Simulation summary

[PBEsol] In2AlP2Sb [P3m1], on the lattice of Ga2AlP2Sb: mean nearest-neighbour distance = 2.402 Å, mean bond length between the In site and its 4 nearest neighbours = 2.536 Å
[LDA] orthorhombic hafnium germanate [Cmmm] (remark: doubtful: it includes the strain energy of another functional's geometry): heat of formation = -2.86 eV per atom